Simulation summary

orthorhombic Ca3NbN3 (space group Cmcm) by r²SCAN => Fröhlich coupling constant α for holes 1.68, polaron binding energy E_p (holes) 87 meV, hole polaron effective mass 1.3 m_0, mean longitudinal optical phonon energy 48 meV
trigonal WMo2Se2S4 (space group P3m1) by r2SCAN+rVV10 and r2SCAN => Fröhlich coupling constant α for holes 0.017, polaron binding energy E_p (holes) 0.61 meV, hole polaron effective mass 0.77 m_0
triclinic Ba3Nb2O2(PO4)4 (space group P-1) by r²SCAN => Fröhlich coupling constant α for holes 7.42, mean longitudinal optical phonon energy 52 meV
tetragonal BiCuOS (space group P4/nmm) by r²SCAN => Fröhlich coupling constant α for holes 1.73, polaron binding energy E_p (holes) 60 meV, hole polaron effective mass 1.3 m_0, mean longitudinal optical phonon energy 34 meV
CaTiSi2O7 (space group C2) by r²SCAN => Fröhlich coupling constant α for holes 5.45, polaron binding energy E_p (holes) 428 meV, mean longitudinal optical phonon energy 70 meV
tetragonal CaZr(AsO4)2 (space group I-4m2) by r²SCAN => Fröhlich coupling constant α for holes 4.85, polaron binding energy E_p (holes) 357 meV, hole polaron effective mass 13 m_0, mean longitudinal optical phonon energy 68 meV
monoclinic AuInS (space group P21/c) by r²SCAN => Fröhlich coupling constant α for holes 0.515, polaron binding energy E_p (holes) 12 meV, hole polaron effective mass 0.44 m_0, mean longitudinal optical phonon energy 25 meV
wurtzite Ge0.5Si0.5 by r²SCAN => Fröhlich coupling constant α for holes 0.001, polaron binding energy E_p (holes) 0.026 meV, hole polaron effective mass 0.34 m_0, mean longitudinal optical phonon energy 51 meV
WZ AlAs by r²SCAN => Fröhlich coupling constant α for holes 0.322, polaron binding energy E_p (holes) 16 meV, hole polaron effective mass 0.84 m_0, mean longitudinal optical phonon energy 49 meV
open-framework Si (Si24) by r²SCAN => Fröhlich coupling constant α for holes 0.017, polaron binding energy E_p (holes) 0.59 meV, hole polaron effective mass 0.30 m_0, mean longitudinal optical phonon energy 35 meV
TeSe3O (space group P1) by r2SCAN+rVV10 and r2SCAN => Fröhlich coupling constant α for holes 1.99, polaron binding energy E_p (holes) 44 meV, mean longitudinal optical phonon energy 22 meV
Sr2V2O7 (space group C2/m) by r²SCAN => Fröhlich coupling constant α for holes 5.81, mean longitudinal optical phonon energy 54 meV
orthorhombic CuRhSnS4 (space group Imma) by r²SCAN => Fröhlich coupling constant α for holes 0.416, polaron binding energy E_p (holes) 10 meV, hole polaron effective mass 0.85 m_0, mean longitudinal optical phonon energy 25 meV
tetragonal Ca4GeSe5 (space group I4) by r2SCAN+rVV10 and r2SCAN => Fröhlich coupling constant α for holes 3.01, polaron binding energy E_p (holes) 71 meV, hole polaron effective mass 2.0 m_0, mean longitudinal optical phonon energy 23 meV
monoclinic GaAl2P3 (space group Cc) by r²SCAN => Fröhlich coupling constant α for holes 0.322, polaron binding energy E_p (holes) 18 meV, hole polaron effective mass 0.63 m_0, mean longitudinal optical phonon energy 56 meV
orthorhombic Ca2TaN3 (space group Cmc21) by r²SCAN => Fröhlich coupling constant α for holes 2.74, polaron binding energy E_p (holes) 199 meV, hole polaron effective mass 6.2 m_0, mean longitudinal optical phonon energy 70 meV
Zr2O(AsO4)2 (space group C2/m) by r²SCAN => Fröhlich coupling constant α for holes 6.17, mean longitudinal optical phonon energy 74 meV
triclinic GeSbF5 (space group P1) by r2SCAN+rVV10 and r2SCAN => Fröhlich coupling constant α for holes 10.3, mean longitudinal optical phonon energy 46 meV
Zn2(SeO3)F2 (space group Pnma) by r²SCAN => Fröhlich coupling constant α for holes 8.44, mean longitudinal optical phonon energy 53 meV
monoclinic Li3Sc(BO3)2 (space group P21/c) by r²SCAN => Fröhlich coupling constant α for holes 6.26, mean longitudinal optical phonon energy 82 meV
orthorhombic BaSrMgSbAs (space group Cmc21) by r2SCAN+rVV10 and r2SCAN => Fröhlich coupling constant α for holes 1.04, polaron binding energy E_p (holes) 23 meV, hole polaron effective mass 0.60 m_0, mean longitudinal optical phonon energy 22 meV
GaIrSe3 (space group Pnma) by r²SCAN => Fröhlich coupling constant α for holes 0.529, polaron binding energy E_p (holes) 12 meV, hole polaron effective mass 1.0 m_0, mean longitudinal optical phonon energy 22 meV
Mg6SeS5 (space group C2/m) by r²SCAN => Fröhlich coupling constant α for holes 2.47, polaron binding energy E_p (holes) 122 meV, mean longitudinal optical phonon energy 48 meV